First-principles data

Compound & Symmetry & Method & Cell volume (60 atoms) [Å³] \\
\hline
triclinic MgS$_{41}$Sn$_{18}$ & No. 1 & r2SCAN+rVV10 & 1488 \\